| Compound | Symmetry | Theory | Shortest distance from Si to its first shell of neighbours [Å] | Longest distance from Si to its first shell of neighbours [Å] |
|---|---|---|---|---|
| Zr₂FeSi₂ | C2/m, no. 12 | DFT-r2SCAN | 2.243 | 2.889 |